Simulation summary

Crystal  Space group  Case  Functional  Remark  Barrier to splitting gaseous H2 in RPBE [eV]  Transition-state energy for splitting H2 in RPBE [eV]  Energy of H2's fragments side by side in RPBE [eV]
orthorhombic Pd3Te2  Cmcm  (110) facet  RPBE  on (110), next to Pd  0.78  0.78  0.35